First-principles data

Formula; Symmetry; Theory; Result
tetragonal BaAl2TiO6; P4/mmm; PBE; "unit cell volume 106.2 Å³; number of formula units Z 1"
tetragonal CsInSiS4; I-4; r2SCAN+rVV10; volume of the unit cell (14 atoms) 409.2 Å³
hexagonal Y3Ni2ZnAl3; P-62m; PBEsol; "cell volume V (9 atoms) 164.3 Å³; volume per atom 18.25 Å³"
Ag3HgVO4; P1; r2SCAN; "cell volume V 138.3 Å³; number of atoms in the cell 9"